With HSE06, we obtain for La2Y3N4 (#12) a highest La on-site moment magnitude within atom-centered spheres of 0.11 μ_B.

Calculations on Li2PtSb (#216) with r²SCAN yield an average QTAIM atomic volume of Li of 3.4 Å3, an average QTAIM atomic volume of Pt of 29.1 Å3 and an average QTAIM atomic volume of Sb of 26.8 Å3.

With r²SCAN, we obtain for BaAs3 (#12) (-2% strain applied along the [001] axis) a maximum distance from Ba to its first-shell neighbors of 3.774 Å and an average transverse strain of 0.520 %.

Calculations on Ti4CoCu (#123) with r²SCAN yield a ΔEf of -0.18 eV atom⁻¹.

Calculations on Si on C's site next to interstitial N in 4H-SiC (P63mc) with HSE06 (remark: Si_C–N_i(+3) can rearrange into a lower defect; Si_C–N_i can rearrange into a lower defect) yield a metastable (3+/2+) level relative to the valence band maximum of 0.93 eV and a metastable (3+/2+) level's depth below the conduction band minimum of 2.21 eV.

With r2SCAN with HSE06 band edges, we obtain for a promethium atom occupying a copper lattice site in Cu3VTe3S (#160) (under the most favorable growth conditions for the defect) (remark: further charges may be stable) a formation energy E_f of the defect with charge +2 for a Fermi level at the top of the valence band of 2.30 eV and a formation energy E_f of the defect with charge +1 for a Fermi level at the top of the valence band of 2.30 eV.

With r2SCAN and HSE06, we obtain for Mn4P6ON12 (#217) (remark: signs depend on the cell's orientation) a piezoelectric stress constant (e14) of 0.16 C/m2.

Calculations on wolframite-type MgWO4 (#13) (-1% strain applied along the [010] axis) with PBEsol yield an elastic strain energy of 0.694 meV atom⁻¹ and a uniaxial stress (tension positive) of -1.665 GPa.